Simulation summary

r2SCAN+rVV10 predicts that a-SiC<sub>0.127</sub>N<sub>0.139</sub> (density 2.364 g/cm³) (remark: a learned potential made the glass) has a harmonic heat capacity (100 K) of 0.265 J/(g K), a harmonic heat capacity (150 K) of 0.437 J/(g K), a harmonic heat capacity (200 K) of 0.570 J/(g K), a harmonic heat capacity (250 K) of 0.667 J/(g K), a harmonic heat capacity (300 K) of 0.738 J/(g K) and a harmonic heat capacity (400 K) of 0.829 J/(g K).
HSE06 hybrid DFT gives C10H10MnN4O10 in P21/c a theoretical least direct gap of 3.41 eV.
r2SCAN with HSE06 band edges gives the HfRu/AlN(10-10) interface (remark: this method failed its lab check) an electron barrier of 2.91 eV and a hole barrier of 2.70 eV.
r2SCAN meta-GGA gives orthorhombic YMnCo in Imma, orthorhombic a unscreened plasma energy of free electrons of 3.24 eV, a least unscreened plasma energy over polarisations of 2.95 eV, a lowest plasmon of 8.44 eV, a plasmonic quality −ε1/ε2 at 633 nm of 0.16, a sunlight absorbed by an opaque piece of 41 % and a daylight through a 10 nm film of 23 %.
r2SCAN+rVV10 predicts that hexagonal MoSe<sub>2</sub>(0001) deposited on tetragonal Sr<sub>2</sub>TiO<sub>4</sub>(001) has a work of separation of 0.44 J/m², a shortest distance across of 3.29 Å and an interface dipole of 0.61 eV.
r2SCAN meta-GGA predicts that orthorhombic Hf<sub>3</sub>Ni<sub>2</sub>Cu in Cmmm, orthorhombic has a states at the Fermi level per eV per atom of its element (Hf 5d) of 1.13, a states at the Fermi level per eV per atom of its element (Ni 3d) of 0.56 and a states at the Fermi level per eV per atom of its element (Cu 3d) of 0.16.
r2SCAN meta-GGA gives cubic lithium nitrate in P4<sub>3</sub>32, cubic an energy of formation of -1.0 eV/atom. In the lab, LiNO3 (R-3c) shows a formation enthalpy of -483.1 kJ/mol (298 K).
the study of doping limits (r2SCAN, against HSE06's band edges) predicts that orthorhombic perovskite yttrium scandate has a p-type doping limit above the valence-band top of 0.71 eV and a n-type doping limit below the conduction-band bottom of 0.71 eV.
r2SCAN meta-GGA gives Pd3Pt in I4/mmm a nearest neighbours (Pd–Pd) of 2.77 Å and a nearest neighbours (Pd–Pt) of 2.77 Å.
r2SCAN shifted to the HSE06 gap gives tetragonal Bi<sub>2</sub>MoO<sub>6</sub> in I-42m, tetragonal a refractive index at 589 nm (across c) of 2.44 and a refractive index at 589 nm (along c) of 2.40.
DFT (PBEsol) predicts that tetragonal Ti<sub>2</sub>Ni in I4/mmm, tetragonal (+2.4% biaxial strain in the (001) plane, other dimensions held) has a density of states within about 0.2 eV of the Fermi level of 0.784 states/eV per atom, a mean Fermi velocity of 3.333 10⁵ m/s, an energy relative to the unstrained cell of 14.96 meV/atom and a mean in-plane stress, positive in tension of 7.480 GPa.
DFT (PBEsol) predicts that orthorhombic Ba<sub>4</sub>SbBr<sub>5</sub> in Immm, orthorhombic has a volume of 41 Å³/atom.
r2SCAN meta-GGA predicts that La5Ru2In in I4/mcm has an electrons per atom (filled shells, In 5s) of 1.2, a band centre from the Fermi level (filled shells, In 5s) of -5.37 eV, an electrons per atom (filled shells, In 5p) of 2.3 and a band centre from the Fermi level (filled shells, In 5p) of -1.15 eV.
r2SCAN meta-GGA gives monoclinic La<sub>2</sub>CrN<sub>3</sub> in C2/c, monoclinic a nearest neighbours (Cr–N) of 1.83 Å and a nearest neighbours (La–N) of 2.52 Å.
r2SCAN + SOC predicts that holes in monoclinic K<sub>3</sub>AlO<sub>3</sub> in C2/m, monoclinic (remark: The holes are so heavy that they may hop rather than move in bands, which the calculation assumes) has a Seebeck coefficient at 600 K (doping 1e+18 per cm³) of 845 μV/K, a Seebeck coefficient at 600 K (doping 1e+19 per cm³) of 647 μV/K, a Seebeck coefficient at 600 K (doping 1e+20 per cm³) of 449 μV/K and a Seebeck coefficient at 600 K (doping 1e+21 per cm³) of 250 μV/K.
r2SCAN+rVV10 gives a random alloy of ZnSnP<sub>1.5</sub>As<sub>0.5</sub> in I-42d, tetragonal an energy of formation of -0.3 eV/atom.
r2SCAN with HSE06 band edges gives an O interstitial in tetragonal dysprosium niobate (in the growth that favours it most) a formation energy with Fermi level at valence band top (charge +2) of 0.87 eV, a formation energy with Fermi level at valence band top (charge +1) of 1.70 eV, a formation energy with Fermi level at valence band top (charge 0) of 2.63 eV, a formation energy with Fermi level at valence band top (charge -1) of 5.29 eV and a formation energy with Fermi level at valence band top (charge -2) of 7.71 eV.
r2SCAN with HSE06 band edges predicts that an O interstitial in rhombohedral octalithium plumbate in R-3, rhombohedral has a zero phonon line (hole capture at charge -2) of 2.83 eV, a relaxation energy (hole capture at charge -2) of 1.15 eV, a mean phonon energy (hole capture at charge -2) of 51 meV, a lower bound on the Huang Rhys factor (hole capture at charge -2) of 22.7, a classical barrier to nonradiative capture (hole capture at charge -2) of 0.62 eV and an emission peak if radiative (hole capture at charge -2) of 1.68 eV.
r2SCAN+U predicts that triclinic Ca<sub>2</sub>Fe<sub>3</sub>O<sub>8</sub> in P-1, triclinic has a nearest neighbours (Fe–O) of 1.80 Å and a nearest neighbours (Ca–O) of 2.28 Å.
HSE06 hybrid DFT gives a random alloy of WSe<sub>0.733</sub>Te<sub>1.267</sub> in P6<sub>3</sub>/mmc, hexagonal a theoretical band gap with spin-orbit coupling of 1.18 eV, a theoretical least direct gap of 1.64 eV and a theoretical gap bowing of 0.24 eV.
r2SCAN meta-GGA predicts that cubic La<sub>4</sub>Rh<sub>7</sub>Ga<sub>6</sub> in Im-3m, cubic has a states at the Fermi level of 0.50 per eV per atom.
r2SCAN+rVV10 gives orthorhombic FeTa<sub>2</sub>S<sub>5</sub> in Cmcm, orthorhombic a states at the Fermi level per eV per atom of its element (Fe 3d) of 0.28, a states at the Fermi level per eV per atom of its element (Ta 5d) of 0.13 and a states at the Fermi level per eV per atom of its element (S 3p) of 0.039.
r2SCAN meta-GGA predicts that a-Ni-B-P-Si (15 at.% B, 11 at.% P and 8 at.% Si, balance Ni) (remark: a learned potential made the glass; this method failed its lab check) has a total thermal conductivity (100 K) of 2.10 W/(m K), a total thermal conductivity (150 K) of 3.02 W/(m K), a total thermal conductivity (200 K) of 3.87 W/(m K), a total thermal conductivity (250 K) of 4.70 W/(m K), a total thermal conductivity (400 K) of 7.12 W/(m K) and a total thermal conductivity (500 K) of 8.74 W/(m K).
HSE06 hybrid DFT gives orthorhombic ordered Mg<sub>0.875</sub>Cd<sub>0.125</sub>Ta<sub>2</sub>O<sub>6</sub> in Fmmm, orthorhombic an energy of formation of -2.9 eV/atom.
r2SCAN+rVV10 gives monoclinic Ge(BF<sub>4</sub>)<sub>2</sub> in C2, monoclinic a nearest neighbours (B–F) of 1.36 Å and a nearest neighbours (Ge–F) of 2.01 Å.
r2SCAN+U gives yttrium manganese oxide (YMn2O5) in Pbam, #55 a rms displacement along one axis at 0 K (Y) of 0.034 Å, a rms displacement along one axis at 0 K (Mn) of 0.035 Å and a rms displacement along one axis at 0 K (O) of 0.052 Å.
r2SCAN meta-GGA gives monoclinic Mg<sub>2</sub>ScNb<sub>3</sub>N<sub>6</sub> in C2/m, monoclinic a colour CIELAB (L*) of 62, a colour CIELAB (a*) of 16, a colour CIELAB (b*) of 7 and a colour CIELAB (C*) of 17.
r2SCAN0 gives orthorhombic potassium cyanide in Pmmn, orthorhombic an isotropic shear modulus of 6.10 GPa, an isotropic Young's modulus of 16.4 GPa and an isotropic Poisson's ratio of 0.345.
DFT-LDA predicts that monoclinic Y<sub>3</sub>Cu<sub>4</sub>Zn<sub>2</sub>(110) in C2/m, monoclinic (11.6 Å film) has a density of states within about 0.2 eV of the Fermi level of 0.759 states/eV per atom.
r2SCAN meta-GGA gives triclinic SrAg(SO<sub>4</sub>)<sub>2</sub> in P-1, triclinic (at 300 K) a median speed (heat carriers along the worst direction) of 1.3 km/s and a median lifetime (heat carriers along the worst direction) of 2.7 ps.
r2SCAN+rVV10 predicts that Ta<sub>2</sub>O<sub>5</sub>(111) (B-type pentoxide type) with an Ag(001) overlayer (remark: this method failed a lab check: a work of adhesion's change between two substrates) has a work of separation of 0.63 J/m², a work of adhesion (at most twice the metal's surface energy) of 0.63 J/m² and a contact angle of 121 degrees.
r2SCAN meta-GGA gives HfNbZn2 in P4/mmm a field gradient Vzz (Hf) of 16.1 ×10²¹ V/m², a field gradient's asymmetry (Hf) of 0.00, a quadrupole coupling size (Hf) of 1308 MHz, a highest NQR line (Hf) of 280 MHz, a field gradient Vzz (Nb) of 5.35 ×10²¹ V/m² and a field gradient's asymmetry (Nb) of 0.00.